First-principles data

| Compound | Space group | System | Method | Remark | Result |
|---|---|---|---|---|---|
| monoclinic Cu2AgAu | P2/m, #10 | - | r2SCAN | - | lowest zone-center optical phonon frequency (negative if imaginary) 20.57 cm^-1 |
| orthorhombic V3C | Pnma, #62 | - | PET-OMAD-S (machine-learned potential) | doubtful: it relaxed to a cell whose proportions differ from the given one's by over 8% | lowest zone-center optical phonon frequency (negative if imaginary) 155.1 cm^-1 |
| orthorhombic Ru2PtAl3 | Cmmm, #65 | at p = 4.5 GPa | PBEsol | - | lowest zone-center optical phonon frequency (negative if imaginary) 116.1 cm^-1 |
| SC16 gallium arsenide | - | ε_[001] = +3%, uniaxial | LDA | - | lowest zone-center optical phonon frequency (negative if imaginary) 61.73 cm^-1 |
| rhombohedral In2Se (indium(I) selenide) | R-3m, #166 | same cell size and shape as In2S | PET-MAD-S 1.6 (machine-learned potential) | - | lowest zone-center optical phonon frequency (negative if imaginary) 51.76 cm^-1 |
| orthorhombic CdGe2SiP4 | Fmm2, #42 | - | PBEsol | - | lowest zone-center optical phonon frequency (negative if imaginary) 72.24 cm^-1 |
| hexagonal HfAgNiAl | P6_3mc, #186 | - | PBEsol | - | lowest zone-center optical phonon frequency (negative if imaginary) 87.28 cm^-1; ρab (phonon-limited, 300 K) 30.27 micro-ohm cm; phonon-limited electrical resistivity ρc at 300 K 71.24 micro-ohm cm; electron-phonon interaction constant lambda 0.359; average distance an electron travels between collisions at 300 K 4.749 nm |
| tetragonal Sc2NiAl | P4/mmm, #123 | - | HSE06 | - | lowest zone-center optical phonon frequency (negative if imaginary) 120.7 cm^-1 |
| monoclinic arsenic triselenide | - | ε_[001] = -1%, uniaxial | HSE06+D3(BJ) | - | lowest zone-center optical phonon frequency (negative if imaginary) 24.85 cm^-1 |
| α′-Ag3In | - | - | PBEsol | - | lowest zone-center optical phonon frequency (negative if imaginary) 97.31 cm^-1 |
| monoclinic Co2NiSi3P6 | C2, #5 | -2.4% (010) biaxial strain | r2SCAN | - | lowest zone-center optical phonon frequency (negative if imaginary) 70.47 cm^-1 |
| hexagonal Sc2SbBi | P6_3/mmc, #194 | at p = 1.5 GPa | HSE06 | - | lowest zone-center optical phonon frequency (negative if imaginary) 59.98 cm^-1 |
| monoclinic ordered In0.75Ga0.25P0.75As0.25 | Pm, #6 | -1.5% (001) biaxial strain | PBEsol | - | lowest zone-center optical phonon frequency (negative if imaginary) 51.22 cm^-1 |
| monoclinic ordered Ge0.625Si0.375 | Pm, #6 | +1.2% (001) biaxial strain | Tersoff (force field) | - | lowest zone-center optical phonon frequency (negative if imaginary) 115.1 cm^-1 |
| tetragonal Mg4PtCu | I422, #97 | - | BLYP | - | lowest zone-center optical phonon frequency (negative if imaginary) 104.8 cm^-1 |
| Y2ScAlS6 | R3 | - | r2SCAN | - | lowest zone-center optical phonon frequency (negative if imaginary) 102.9 cm^-1; mean clamped-ion dielectric constant 6.447; isotropically averaged refractive index n(λ → ∞) 2.539; birefringence n∥ − n⊥ relative to the optic axis -0.007 |
| trigonal Ge2Sn4Se5Te | P3m1, #156 | (11-20) biaxial strain, ε∥ = -1.5%, ε⊥ = 0 | N12 | - | lowest zone-center optical phonon frequency (negative if imaginary) 28.55 cm^-1 |
| trigonal SrZrSeO6 | P312, #149 | - | PBEsol | - | lowest zone-center optical phonon frequency (negative if imaginary) 62.45 cm^-1; mean clamped-ion dielectric constant 3.903; isotropically averaged refractive index n(λ → ∞) 1.976; birefringence n∥ − n⊥ relative to the optic axis -0.303 |
| CsGeSbBr6 | P312 | - | r2SCAN | - | lowest zone-center optical phonon frequency (negative if imaginary) -62.77 cm^-1; mean clamped-ion dielectric constant 3.637; isotropically averaged refractive index n(λ → ∞) 1.907; birefringence n∥ − n⊥ relative to the optic axis -0.298 |
| cubic HfRuIrAl | F-43m, #216 | ε_[111] = -1%, uniaxial | MACE-MPA-0 (machine-learned potential) | - | lowest zone-center optical phonon frequency (negative if imaginary) 159.0 cm^-1 |
| cubic MnFePtGa | F-43m, #216 | - | MACE-MPA-0 (machine-learned potential) | - | lowest zone-center optical phonon frequency (negative if imaginary) 144.2 cm^-1 |
| cubic MgZrPdAg | F-43m, #216 | - | EAM (force field) | - | lowest zone-center optical phonon frequency (negative if imaginary) 125.9 cm^-1 |
| orthorhombic HfTi2V6Mn3 | Immm, #71 | -1.2% (001) biaxial strain | PBEsol | - | lowest zone-center optical phonon frequency (negative if imaginary) 133.2 cm^-1 |
| β-hafnium molybdate | - | - | r2SCAN | - | lowest zone-center optical phonon frequency (negative if imaginary) 68.84 cm^-1; mean clamped-ion dielectric constant 4.472; isotropically averaged refractive index n(λ → ∞) 2.115 |